{"compound": "monoclinic Zr4N5", "space_group": "C2/m, no. 12", "method": "r2SCAN", "resistivity at 300 K of a square wire 8 nm wide in r2SCAN, with any correction for spin-orbit coupling [μΩ cm]": 69.5, "Drude lifetime of the electrons at 300 K in r2SCAN, with any correction for spin-orbit coupling [fs]": 7.3, "phonon-limited resistivity at 77 K by Ziman's formula in r2SCAN, with any correction for spin-orbit coupling [μΩ cm]": 6.90, "plasma energy in r2SCAN, with any correction for spin-orbit coupling [eV]": 2.76, "rise of the phonon-limited resistivity with temperature at 300 K in r2SCAN, with any correction for spin-orbit coupling [% per K]": 0.457, "ratio of the highest to the lowest resistivity by direction in r2SCAN, with any correction for spin-orbit coupling": 4.78}